First-principles data

Formula	Space group	Method	Result
H6 Mg2 Sr1	No. 162	HSE06	unit-cell volume 117.1 Å³; number of atoms in the cell 9
Se1 Te3 Zn4	No. 160	MACE-MPA-0 (machine-learned potential)	unit-cell volume (hexagonal axes) 679.4 Å³; number of formula units Z 3; volume per atom 28.31 Å³
Br1 S1 Sc1	No. 12	HSE06+D3	unit cell volume 349.8 Å³; number of atoms in the cell 12
Ru3Pt	P-6m2	PBE	unit cell volume (Z = 1) 57.11 Å³
F9 Na1 Rb3 Zn2	No. 164	r²SCAN	cell volume V 216.2 Å³; number of formula units Z 1
WMoS4	Cm	PET-OMat-S+D3(BJ) (machine-learned potential)	unit cell volume 210.9 Å³; number of formula units Z 2; volume per atom 17.57 Å³
Cu1 O4 Re1	No. 147	r2SCAN+U+rVV10	volume of the conventional unit cell (Z = 2) 203.3 Å³; volume per atom 16.94 Å³
Ge1 Pd1 Se1	No. 198	LDA	unit-cell volume 213.6 Å³; number of atoms in the cell 12
Na2 O3 Sn2	No. 31	r²SCAN	unit cell volume 246.7 Å³; number of atoms in the cell 14
Al2 B1 P3	No. 156	r²SCAN	unit cell volume 105.4 Å³; number of atoms in the cell 6
O5 Sb1 Ta1	No. 107	r²SCAN	cell volume V 258.0 Å³; number of formula units Z 2
Rh2S3	Pbcn	HSE06	conventional cell volume 309.4 Å³; number of atoms in the cell 20